Calculated properties

[OFR2] ZrMoN (P4/nmm): cell volume V (Z = 2) = 79.92 Å³, volume per atom = 13.32 Å³
[DFT-r2SCAN] NbAs2 (C2/m): cell volume V = 218.6 Å³, number of formula units Z = 4
[DFT-r2SCAN] orthorhombic Cu₆Zn₂Al (Cmmm, No. 65): cell volume V = 436.7 Å³, number of atoms in the cell = 36
[r2SCAN+rVV10] monoclinic Li₂W₅S₁₂ (P2, No. 3): cell volume V = 416.7 Å³, number of formula units Z = 1
[r2SCAN+rVV10] tetragonal BeGeN₂ (P4̄m2, No. 115): cell volume V = 36.60 Å³, number of formula units Z = 1
[DFT-r2SCAN] hexagonal Yb₂Sn (P6₃/mmc, No. 194): cell volume V = 168.0 Å³, number of formula units Z = 2, volume per atom = 28.00 Å³
[DFT-PBEsol] monoclinic bismuth indate (BiInO₃) (C2/m, No. 12): cell volume V = 296.1 Å³, number of atoms in the cell = 20
[DFT-PBEsol] rhombohedral ZnAlSbTe (R3m, No. 160): cell volume V (hexagonal axes) = 341.7 Å³, number of atoms in the cell = 12
[DFT-r2SCAN] orthorhombic Zr₆Fe₂Au (Immm, No. 71): cell volume V (Z = 4) = 715.3 Å³
[r2SCAN+rVV10] monoclinic Zr₅As₂Te₄ (C2/m, No. 12): cell volume V = 546.0 Å³, number of formula units Z = 2
[DFT-r2SCAN] triclinic La₅NiGa₄ (P1̄, No. 2): cell volume V (20 atoms) = 539.4 Å³
[DFT-HSE06] tetragonal HfZrNbSb (I4/mmm, No. 139): cell volume V = 331.7 Å³, number of atoms in the cell = 16, volume per atom = 20.73 Å³